We ran r²SCAN on Gd6N3Cl4F5 in P-4m2 and found that its total magnetic moment per formula unit is 0.00 μB.
We ran GGA-PBE on Y<sub>3</sub>Mn<sub>4</sub>Ga<sub>4</sub> in Immm, No. 71 and found that its total magnetic moment per formula unit is 0.00 μB.